Computed values

Crystal	Symmetry	Method	Result
FrCs2I3F6	C2/m	DFT-PBEsol	conventional cell volume (Z = 2) 644.2 Å³; volume per atom 26.84 Å³
Zr8AlIn	P4/m	TM	cell volume V 218.7 Å³; number of formula units Z 1
CaNiLiGa	R3m	DFT-HSE06	unit-cell volume (hexagonal axes, 12 atoms) 226.9 Å³
ilmenite-type MgGeO3	R-3	PET-MAD-S 1.6 (machine-learned potential)	cell volume (hexagonal axes, Z = 6) 291.4 Å³; volume per atom 9.713 Å³
KLaTc2O6	Cmmm	DFT-r2SCAN	unit cell volume (40 atoms) 496.8 Å³
Mo2Be10C7	R-3m	DFT-r2SCAN	unit-cell volume (hexagonal axes) 422.9 Å³; number of atoms in the cell 57
magnesium tungstate (MgWO4)	F-43m	rev-vdW-DF2	unit cell volume (Z = 4) 638.4 Å³
WAlN2	P3m1	PET-OMAD-S (machine-learned potential)	cell volume V (Z = 2) 88.52 Å³
LaYAgZn	P4mm	DFT-PBEsol	unit cell volume 95.93 Å³; number of atoms in the cell 4
TlGaSeTe	R3m	rVV10	unit cell volume (hexagonal axes) 764.3 Å³; number of atoms in the cell 24
Au2AgZn	P4/mmm	DFT-PBEsol	conventional cell volume 64.18 Å³; number of atoms in the cell 4; volume per atom 16.04 Å³
LaPtSn2	P21/m	DFT-r2SCAN	unit cell volume 202.6 Å³; number of formula units Z 2